First-principles data

Within PET-OMat-S (machine-learned potential), Mg4NiAu2 (R-3m) is found to have a unit cell volume (hexagonal axes, 21 atoms) of 387.3 Å³. Within GGA-PBE, Sr2Pd2In (C2/c) is found to have a unit cell volume (20 atoms) of 527.0 Å³. Within r²SCAN, Ba2PtH6 (Cmce) is found to have a unit cell volume (36 atoms) of 520.6 Å³. La3Y3Al2C2 (Fmmm) was studied in r²SCAN, where its unit cell volume equals 1038 Å³ and its number of atoms in the cell equals 40. Sc2InN3 (P-3m1) was studied in LDA, where its unit cell volume equals 67.58 Å³ and its number of atoms in the cell equals 6. zirconium diselenide (R-3m) was studied in r2SCAN+rVV10, where its unit cell volume (hexagonal axes) equals 237.1 Å³ and its number of formula units Z equals 3. Ni5Pd3O12 (R3) was studied in r2SCAN+U, where its unit cell volume (hexagonal axes, 60 atoms) equals 600.6 Å³ and its volume per atom equals 10.01 Å³. Cs4Si2AsP3 (Cm) was studied in GGA-PBEsol, where its unit cell volume equals 653.4 Å³ and its number of formula units Z equals 2.